Computed values

Calculations on ScNbS4 (I-4) with MACE-MPA-0 (machine-learned potential) yield a conventional cell volume of 354.2 Å³ and a number of atoms in the cell of 12.
Calculations on HfWN (P3m1) with r²SCAN yield a conventional cell volume (Z = 1) of 40.75 Å³.
With LDA, we obtain for SrTiNiAs2 (I-4m2) a conventional cell volume of 189.0 Å³, a number of atoms in the cell of 10 and a volume per atom of 18.90 Å³.
Calculations on Ta2Ni2Os (No. 139) with GGA-PBE yield a conventional cell volume of 143.9 Å³, a number of formula units Z of 2 and a volume per atom of 14.39 Å³.
With r²SCAN, we obtain for La4Al3GaO12 (No. 2) a conventional cell volume of 222.6 Å³, a number of atoms in the cell of 20 and a volume per atom of 11.13 Å³.
Calculations on ordered Ba0.5Sr0.5O2 (No. 2) with r²SCAN yield a conventional cell volume of 188.6 Å³, a number of atoms in the cell of 12 and a volume per atom of 15.72 Å³.
Calculations on ScW5 (No. 12) with GGA-PBEsol yield a conventional cell volume of 193.8 Å³ and a number of atoms in the cell of 12.
With HSE, we obtain for Hg2SnSiAs4 (No. 82) a conventional cell volume of 418.8 Å³, a number of formula units Z of 2 and a volume per atom of 26.18 Å³.
Calculations on NaRhSSe (No. 160) with GGA-PBEsol yield a conventional cell volume (hexagonal axes, 12 atoms) of 227.5 Å³.
With GGA-PBEsol, we obtain for C15 TaV2 (Fd-3m) a conventional cell volume (24 atoms) of 350.5 Å³.
With r²SCAN, we obtain for La8Pt2Se2TeS3 (No. 12) a conventional cell volume of 901.2 Å³ and a number of formula units Z of 2.
With r²SCAN, we obtain for MgSiF6 (No. 148) a conventional cell volume (hexagonal axes) of 268.8 Å³, a number of formula units Z of 3 and a volume per atom of 11.20 Å³.